crystal  symmetry  case  theory  remark  result
Tl3BiO3  P21/m  -  r2SCAN+rVV10 shifted to the HSE06 gap  -  refractive index at 589 nm (at 19° from c) 3.21; refractive index at 589 nm (along b) 3.42; refractive index at 589 nm (at 21° from a) 3.42
ordered AlSb0.5As0.5  I-42d, tetragonal  T = 300 K  r2SCAN+rVV10  -  frequency below which heat is carried (50%) 52 cm-1; frequency below which heat is carried (90%) 107 cm-1
yttrium disilicide (10-10) (P6/mmm) on neodymium nitride (100) (Fm-3m)  -  -  r2SCAN+rVV10  -  shortest distance across 1.76 Å; interface dipole 1.76 eV
Li4NiWO6  C2, monoclinic  -  r2SCAN+U  -  Curie Weiss temperature 1.9 K
Mg2ScTaN4  P2/m  -  DFT (r2SCAN)  -  bulk modulus 202 GPa
La2PtAuZn4  Amm2, orthorhombic  -  SevenNet-l3i5 (machine-learned potential)  -  lowest optical phonon at the zone centre (negative if imaginary) 42.80 cm⁻¹
BiCo2F9  C2, monoclinic  -  r2SCAN+U  -  elastic constant (C44) 41.4 GPa; elastic constant (C55) 28.4 GPa; elastic constant (C66) 11.9 GPa; elastic constant (C15) -13.8 GPa; elastic constant (C25) 12.2 GPa; elastic constant (C35) -7.2 GPa
Ag2CuF4  Cmmm, orthorhombic  -  r2SCAN+U  -  mean Bader charge (Ag) 0.76 e; mean Bader charge (Cu) 1.39 e; mean Bader charge (F) -0.73 e
Sr2Cr3O8  P-1, triclinic  -  r2SCAN+U shifted to the HSE06 gap  -  computed onset above band gap 0.00 eV; onset of direct absorption at 10 per μm 2.38 eV; direct absorption at 589 nm 0.00 per μm; efficiency of an ideal solar cell 0.5 μm thick by direct absorption 19.8 %
In0.625Al0.25Ga0.125As/GaAs0.5Sb0.5 heterostructure on a (001) InP substrate  -  -  HSE06+SOC  -  electron barrier from the first layer into the second 0.304 eV; hole barrier from the first layer into the second -0.487 eV; computed first layer's gap 0.924 eV; computed second layer's gap 0.741 eV
(10-10)-oriented Zr4SiC3 surface  P63/mmc, hexagonal  terminated by Si (out of Zr2SiC2), with 2 Zr (out of Zr4C2), 2 C (out of Zr2SiC2), Zr2Si (out of Zr2SiC2), Zr2C2 (out of Zr4C2), Zr2C2 (out of Zr2SiC2) and Zr2SiC2 beneath  DFT (r2SCAN)  -  surface energy 1.90 J/m2
NbSe3  P21/m  -  RPBE  it relaxed far from the starting structure  formation energy -0.60 eV/atom
PuGa3  P63/mmc, hexagonal  -  DFT (r2SCAN)  -  plasma frequency 2.49 eV; rms Fermi velocity 2.64 ×10⁵ m/s; resistivity times mean free path 24.9 ×10⁻¹⁶ Ω m²; lowest plasma frequency 2.14 eV; highest plasma frequency 3.08 eV; resistivity times mean free path along best axis 17.2 ×10⁻¹⁶ Ω m²
Ca3MgAl8  R3m, rhombohedral  -  DFT (r2SCAN)  -  density 2.43 g/cm³; energy above competing phases 8 meV/atom; cohesive energy 3.33 eV/atom; states at Fermi level 0.43 per eV per atom
MoSi  Pm-3m  -  MS2  -  volume 13.9 Å³/atom
Ca2FeGeO6  P21/c  -  hybrid DFT (HSE06)  -  computed least direct gap 1.53 eV
TaMoRuCo5  Pmm2  -  SevenNet-0 (machine-learned potential)  -  bulk modulus 248 GPa
Y8IrS3  P63mc, hexagonal  -  r2SCAN+rVV10  -  net spin moment (with spin-orbit coupling) 0.97 μB per formula unit
NaAuO2  Cmcm  -  hybrid DFT (HSE06)  -  computed least direct gap 3.31 eV
FeTaTe4  Pmn21, orthorhombic  -  r2SCAN+rVV10  -  formation energy -0.25 eV/atom
SrSn5  Immm, orthorhombic  -  DFT (r2SCAN)  -  nearest neighbours (Sn–Sn) 2.94 Å; nearest neighbours (Sr–Sn) 3.57 Å
K3Sn2Br7  I4/mmm, tetragonal  -  r2SCAN+rVV10  -  mean Bader charge (K) 0.90 e; mean Bader charge (Sn) 1.17 e; mean Bader charge (Br) -0.72 e
CdSiP2  I-42d  As on Si's site  DD-RSH-CAM  -  emission width at 300 K (hole capture at charge 0) 0.28 eV
germanous oxide  Pca21, orthorhombic  interstitial O, under the most favorable growth conditions for the defect  r2SCAN+rVV10 with HSE06 band edges  further charges may be stable  formation energy with Fermi level in mid gap 1.28 eV